Simulation summary

According to DFT (r2SCAN), Fe6ScGe4 (No. 166) (spins 120° order) (remark: doubtful) has a total energy with respect to the ferromagnetically initialised state of 360.0 meV per Fe atom.